DFT results

K1 Mn1 Sb1 in #129 / DFT-r2SCAN / magnetic moment 0.00 μB/formula unit
Bi3 O10 P2 in #2 / DFT-r2SCAN / magnetic moment 0.00 μB/formula unit
Al2 Ir1 Pt2 in #139 / DFT-r2SCAN / magnetic moment 0.00 μB/formula unit
Ba4 Hf3 O12 Ti1 in #123 / DFT-r2SCAN / magnetic moment 0.00 μB/formula unit
C16 Si15 W1 in #217 / r2SCANh / magnetic moment 0.00 μB/formula unit
Fe1 K4 Mg1 Se4 in #23 / DFT-r2SCAN / magnetic moment 0.00 μB/formula unit
Tl4NpS4 in C2/m / r2SCAN+rVV10 / magnetic moment 3.00 μB/formula unit
In1 Ir1 Lu1 in #189 / r2SCAN+rVV10 / magnetic moment 0.00 μB/formula unit